1. Cr4CP2 (P-62m): DFT (r2SCAN) electron occupation of the 3d subshell per chromium atom 5.1, normalized first moment of the occupied Cr 3d projected density of states about EF -2.52 eV, electron occupation of the 2p subshell per carbon atom 3.3, normalized first moment of the occupied C 2p projected density of states about EF -4.59 eV, electron occupation of the 3p subshell per phosphorus atom 3.7, normalized first moment of the occupied P 3p projected density of states about EF -4.54 eV
2. Cs6OS2 (P21/c): r2SCAN+rVV10 electron occupation of the 5p subshell per cesium atom 5.9, band center ε_5p − E_VBM of occupied Cs states -8.46 eV, electron occupation of the 2p subshell per oxygen atom 5.4, band center ε_2p − E_VBM of occupied O states -0.45 eV, electron occupation of the 3p subshell per sulfur atom 5.4, band center ε_3p − E_VBM of occupied S states -0.32 eV
3. LiBa4Sb3O12 (Im-3m): DFT (r2SCAN) electron occupation of the 5p subshell per barium atom 5.9, band center ε_5p − E_VBM of occupied Ba states -10.22 eV, electron occupation of the 5s subshell per antimony atom 0.7, band center ε_5s − E_VBM of occupied Sb states -7.77 eV, electron occupation of the 5p subshell per antimony atom 1.1, band center ε_5p − E_VBM of occupied Sb states -4.49 eV
4. Y8BiAs3Te4 (R-3m): r2SCAN+rVV10 electron occupation of the 4d subshell per yttrium atom 2.1, electron occupation of the 6s subshell per bismuth atom 1.5, normalized first moment of the occupied Bi 6s projected density of states about EF -11.59 eV, electron occupation of the 6p subshell per bismuth atom 3.8, normalized first moment of the occupied Bi 6p projected density of states about EF -2.94 eV, electron occupation of the 4s subshell per arsenic atom 1.5
5. Ca2AgGa5 (Cmcm): DFT (r2SCAN) electron occupation of the 4d subshell per silver atom 9.8, normalized first moment of the occupied Ag 4d projected density of states about EF -5.36 eV, electron occupation of the 4s subshell per gallium atom 1.2, normalized first moment of the occupied Ga 4s projected density of states about EF -6.43 eV, electron occupation of the 4p subshell per gallium atom 2.4, normalized first moment of the occupied Ga 4p projected density of states about EF -3.31 eV
6. MnNb3O8 (Cm): r2SCAN+U electron occupation of the 3d subshell per manganese atom 5.1, band center ε_3d − E_VBM of occupied Mn states -3.94 eV, electron occupation of the 4d subshell per niobium atom 2.6, band center ε_4d − E_VBM of occupied Nb states -6.46 eV, electron occupation of the 2p subshell per oxygen atom 4.9, band center ε_2p − E_VBM of occupied O states -5.66 eV
7. BaAl4O7 (Pnma): DFT (r2SCAN) electron occupation of the 5p subshell per barium atom 5.9, band center ε_5p − E_VBM of occupied Ba states -10.54 eV, electron occupation of the 3p subshell per aluminum atom 0.7, band center ε_3p − E_VBM of occupied Al states -3.02 eV, electron occupation of the 2p subshell per oxygen atom 5.3, band center ε_2p − E_VBM of occupied O states -1.99 eV
8. Cd2SnSiAs4 (I-42m): r2SCAN+rVV10 electron occupation of the 4s subshell per arsenic atom 1.7, normalized first moment of the occupied As 4s projected density of states about EF -11.07 eV, electron occupation of the 4p subshell per arsenic atom 4.0, normalized first moment of the occupied As 4p projected density of states about EF -2.91 eV
9. EuY2Te4 (P2/m): r2SCAN+rVV10 electron occupation of the 5p subshell per tellurium atom 4.6, normalized first moment of the occupied Te 5p projected density of states about EF -2.86 eV
10. La6IrI10 (P-1): r2SCAN+rVV10 electron occupation of the 5p subshell per iodine atom 5.3, band center ε_5p − E_VBM of occupied I states -4.18 eV
11. La4Ru3C5 (C2/m): DFT (r2SCAN) electron occupation of the 5d subshell per lanthanum atom 1.9, normalized first moment of the occupied La 5d projected density of states about EF -2.73 eV, electron occupation of the 4f subshell per lanthanum atom 0.2, normalized first moment of the occupied La 4f projected density of states about EF -1.90 eV, electron occupation of the 4d subshell per ruthenium atom 7.1, normalized first moment of the occupied Ru 4d projected density of states about EF -2.26 eV
12. Tl2ZnI4 (P21): r2SCAN+rVV10 electron occupation of the 6s subshell per thallium atom 2.0, band center ε_6s − E_VBM of occupied Tl states -3.90 eV, electron occupation of the 6p subshell per thallium atom 1.0, electron occupation of the 3d subshell per zinc atom 10, band center ε_3d − E_VBM of occupied Zn states -6.23 eV, electron occupation of the 5p subshell per iodine atom 5.4